When rhombohedral Au2RhBa in R-3m is calculated with PBEsol, the elastic constant C13 is 20.37 GPa, the elastic constant C33 is 100.8 GPa, the elastic constant C44 is 10.15 GPa, the Drude plasma energy (mean over directions) is 3.999 eV, the Drude plasma energy (in the basal plane) is 4.647 eV and the Drude plasma energy (along c) is 2.188 eV.